According to r2SCAN, BeZnSn₂As₄ (#121) (T = 600 K) has a cubic forces at classical thermal displacements percent of harmonic of 24, a four phonon percent of heat carrying phonons scattering of 18 and a tunnelling percent of conductivity of 1.

According to r²SCAN+rVV10, NbIrS₄ (#31) (T = 600 K) has a cubic forces at classical thermal displacements percent of harmonic of 20, a four phonon percent of heat carrying phonons scattering of 5 and a tunnelling percent of conductivity of 3.

According to r²SCAN+U, Bi₂MgMnO₆ (#146) (T = 300 K) has a cubic forces at classical thermal displacements percent of harmonic of 14, a four phonon percent of heat carrying phonons scattering of 12 and a tunnelling percent of conductivity of 12.

According to r²SCAN+rVV10, ordered Mg₀.₅Cd₀.₅Te (#160) (T = 300 K) has a cubic forces at classical thermal displacements percent of harmonic of 24, a four phonon percent of heat carrying phonons scattering of 25 and a tunnelling percent of conductivity of 1.